First-principles data

Compound; Symmetry; Method; Result
kaliochalcite (KH₃Cu₂S₂O₁₀); -; r²SCAN; "conventional cell volume (36 atoms) 376.5 Å³; volume per atom 10.46 Å³"
ScCu2P2; P-3m1; r²SCAN; "conventional cell volume 76.90 Å³; number of atoms in the cell 5; volume per atom 15.38 Å³"